First-principles data

DFT-PBE run on W2MoGeSi5 [I4mm] finished: unit cell volume = 252.5 Å³, number of atoms in the cell = 18
r2SCAN+rVV10 run on orthorhombic La₃GaSe₂ [Immm, no. 71] finished: unit cell volume = 350.0 Å³, number of atoms in the cell = 12
PET-MAD-S 1.6 (machine-learned potential) run on triclinic CuAgCdGeSe₂Te₂ [P1, no. 1] finished: unit cell volume (8 atoms) = 219.5 Å³
r2SCAN+D3(BJ)-ATM+SOC run on rhombohedral Sc₃Al₂AgSe₈ [R3m, no. 160] finished: unit cell volume (hexagonal axes) = 989.6 Å³, number of atoms in the cell = 42
PET-MAD-S 1.6 (machine-learned potential) run on CaCdZnSb2 [P3m1] finished: unit cell volume = 136.7 Å³, number of formula units Z = 1
DFT-HSE06 run on tetragonal Ta₂O₃Cl₃ [P4/mmm, no. 123] finished: unit cell volume (Z = 4) = 966.1 Å³
DFT-PBEsol run on rhombohedral Co₄ZnSi₃ [R3, no. 146] finished: unit cell volume (hexagonal axes) = 261.4 Å³, number of formula units Z = 3
SOGGA11 run on orthorhombic CrB₄ [Immm, no. 71] finished: unit cell volume = 76.05 Å³, number of atoms in the cell = 10
DFT-PBEsol run on orthorhombic Al₄GaNP₄ [Imm2, no. 44] finished: unit cell volume = 362.8 Å³, number of formula units Z = 2, volume per atom = 18.14 Å³
DFT-PBEsol run on cubic LaAg [Pm3̄m, no. 221] finished: unit cell volume (Z = 1) = 52.77 Å³
r2SCAN+U run on orthorhombic NiCoSiO₄ [Imma, no. 74] finished: unit cell volume = 266.3 Å³, number of atoms in the cell = 28, volume per atom = 9.510 Å³
DFT-r2SCAN run on trigonal Zr₂PdCu₃Al₂ [P3m1, no. 156] finished: unit cell volume (Z = 1) = 126.2 Å³
SCAN run on cubic Ba₆In₂ON [Fm3̄m, no. 225] finished: unit cell volume = 1348 Å³, number of atoms in the cell = 40
MACE-MPA-0 (machine-learned potential) run on orthorhombic SrCaTi₂O₆ [Pmm2, no. 25] finished: unit cell volume = 122.4 Å³, number of formula units Z = 1
DFT-PBEsol run on monoclinic HgZn₂CdTe₄ [Pm, no. 6] finished: unit cell volume (8 atoms) = 247.3 Å³, volume per atom = 30.92 Å³
DFT-PBEsol run on orthorhombic NbCoAl [Pnma, no. 62] finished: unit cell volume = 169.8 Å³, number of formula units Z = 4
DFT-PBEsol run on orthorhombic RuCu₅ [Cmmm, no. 65] finished: unit cell volume (12 atoms) = 141.3 Å³
SevenNet-0 (machine-learned potential) run on tetragonal InAgHf₂O₆ [I4̄2m, no. 121] finished: unit cell volume = 259.3 Å³, number of formula units Z = 2
revPBE+D3 run on orthorhombic IrSe₂ [Pnma, no. 62] finished: unit cell volume = 460.8 Å³, number of formula units Z = 8
DFT-HSE06 run on ScAlO₃ perovskite [Pnma, no. 62] finished: unit cell volume = 185.0 Å³, number of atoms in the cell = 20
DFT-HSE06 run on rhombohedral K₃Ba₃NbO₇ [R3, no. 146] finished: unit cell volume (hexagonal axes) = 784.6 Å³, number of formula units Z = 3
r2SCAN+D3(BJ) run on In3B3N4P2 [Amm2] finished: unit cell volume = 368.7 Å³, number of formula units Z = 2
DFT-PBEsol run on zinc-blende GaP finished: unit cell volume = 160.6 Å³, number of formula units Z = 4, volume per atom = 20.07 Å³
DFT-PBEsol run on Nb2O5 [I4/mmm] finished: unit cell volume = 262.8 Å³, number of formula units Z = 2